{"compound": "ScNiSi2", "space_group": "Cmcm", "method": "r2SCAN", "intraband plasma frequency [eV]": 4.45, "v_F,rms [×10⁵ m/s]": 5.56, "ρλ [×10⁻¹⁶ Ω m²]": 14.9, "plasma frequency along the direction where it is lowest [eV]": 3.49, "largest principal value of ω_p [eV]": 4.90, "best-axis ρλ [×10⁻¹⁶ Ω m²]": 12.5}
{"compound": "Rb2Pt3S4", "space_group": "Fmmm", "method": "r²SCAN + spin-orbit coupling", "intrinsic Seebeck coefficient at 900 K [uV/K]": -435}
{"compound": "CaLa2O4", "space_group": "Pnma", "system": "electrons", "method": "HSE06 + spin-orbit coupling", "thermoelectric power at 300 K and a carrier density of 1e+18 cm⁻³ [uV/K]": -503, "thermoelectric power at 300 K and a carrier density of 1e+19 cm⁻³ [uV/K]": -308, "thermoelectric power at 300 K and a carrier density of 1e+20 cm⁻³ [uV/K]": -140}
{"compound": "WMoO6", "system": "atomically thin sheet, strained -0.8% along both in-plane axes", "method": "HSE06+BSE", "binding energy E_b of the lowest-energy direct exciton [eV]": 1.077, "first bright exciton energy E_X [eV]": 2.537}
{"compound": "YCo3B2", "space_group": "P6/mmm", "method": "revTPSS", "formation enthalpy [eV atom⁻¹]": -0.5}
{"compound": "2H-molybdenum(IV) selenide", "system": "(0001) surface plane, Se-terminated, with Mo beneath, from the bulk band edges", "method": "r²SCAN+rVV10", "CBM depth below vacuum [eV]": 4.2}
{"compound": "NaErO2", "space_group": "C2/c", "system": "O self-interstitial (O_i)", "method": "r²SCAN with HSE06 band edges", "photoluminescence linewidth at 300 K for recombination of a valence-band hole with the defect in charge state -1 [eV]": 0.90}
{"compound": "Zr2Ge", "space_group": "Pnma", "method": "r2SCAN", "theoretical density [g cm⁻³]": 6.91, "decomposition energy (negative if stable) [meV atom⁻¹]": 89, "cohesive energy per atom [eV atom⁻¹]": 5.80, "N(E_F) [per eV per atom]": 0.69}